First-principles data

compound & space group & functional & result \\
\hline
Ba3Zn2Ga3 & C2/m & DFT (r2SCAN) & shear modulus μ 17.8 GPa; E 44.9 GPa; negative ratio of transverse to axial strain 0.26; theoretical density 5.22 g/cm³; bulk modulus B 31.1 GPa; universal elastic anisotropy index 1.3 \\
Zr$_2$AgIn & I4/mmm & DFT (r2SCAN) & shear modulus μ 47.9 GPa; E 124 GPa; negative ratio of transverse to axial strain 0.29; theoretical density 8.00 g/cm³; bulk modulus B 97.5 GPa; universal elastic anisotropy index 1.1 \\
MoSeS & P-6m2 & r2SCAN+D4 & shear modulus μ 36 GPa; E 87 GPa \\
La$_2$Ir$_4$ZnGe$_3$ & P-4m2 & DFT (r2SCAN) & shear modulus μ 44.6 GPa; E 122 GPa; negative ratio of transverse to axial strain 0.37; theoretical density 11.9 g/cm³; bulk modulus B 158 GPa; universal elastic anisotropy index 0.32 \\
La$_2$OSe$_2$ & P2$_1$/c & DFT (r2SCAN) & shear modulus μ 32.5 GPa; E 84.8 GPa; negative ratio of transverse to axial strain 0.31; theoretical density 6.05 g/cm³; bulk modulus B 72.2 GPa; universal elastic anisotropy index 0.31 \\
Sr$_2$FeRhO$_6$ & Fm-3m & r2SCAN+U & shear modulus μ 91.7 GPa; E 234 GPa; negative ratio of transverse to axial strain 0.27; theoretical density 5.92 g/cm³; bulk modulus B 172 GPa; universal elastic anisotropy index 0.01 \\
V$_{12}$Pt$_3$Al & Pmmm & DFT (r2SCAN) & shear modulus μ 112 GPa; E 283 GPa; negative ratio of transverse to axial strain 0.26; theoretical density 9.30 g/cm³; bulk modulus B 199 GPa; universal elastic anisotropy index 0.27 \\
PmMn$_2$Ge$_2$ & I4/mmm & DFT (r2SCAN) & shear modulus μ 56 GPa; E 136 GPa \\
MnCo$_4$Ga$_3$ & R-3m & DFT (r2SCAN) & shear modulus μ 78.7 GPa; E 204 GPa; negative ratio of transverse to axial strain 0.30; theoretical density 8.84 g/cm³; bulk modulus B 168 GPa; universal elastic anisotropy index 2.3 \\
Ba$_4$Rh$_2$CuZn & P-6m2 & r2SCAN+rVV10 & shear modulus μ 5.4 GPa; E 15.0 GPa; negative ratio of transverse to axial strain 0.39; theoretical density 5.19 g/cm³; bulk modulus B 19.5 GPa; universal elastic anisotropy index 16 \\
Mn$_5$Cr(PO$_4$)$_6$ & P1 & r2SCAN+U & shear modulus μ 45.4 GPa; E 122 GPa; negative ratio of transverse to axial strain 0.35; theoretical density 3.47 g/cm³; bulk modulus B 134 GPa; universal elastic anisotropy index 2.1 \\
TiPo & P63/mmc & DFT (r2SCAN) & shear modulus μ 28.2 GPa; E 71.6 GPa; negative ratio of transverse to axial strain 0.27; theoretical density 8.14 g/cm³; bulk modulus B 48.9 GPa; universal elastic anisotropy index 2.1 \\
HoMn2 & Fd-3m & DFT (r2SCAN) & shear modulus μ 47.0 GPa; E 111 GPa; negative ratio of transverse to axial strain 0.18; theoretical density 7.74 g/cm³; bulk modulus B 57.4 GPa; universal elastic anisotropy index 0.03 \\
Cu$_2$TiAl & Fm-3m & DFT (r2SCAN) & shear modulus μ 67 GPa; E 175 GPa \\
Li$_2$FeO$_3$ & C2/c & r2SCAN+U & shear modulus μ 91 GPa; E 218 GPa \\
AgZn$_2$Al & R3m & DFT (r2SCAN) & shear modulus μ 24.4 GPa; E 67.4 GPa; negative ratio of transverse to axial strain 0.38; theoretical density 7.11 g/cm³; bulk modulus B 94.0 GPa; universal elastic anisotropy index 3.1 \\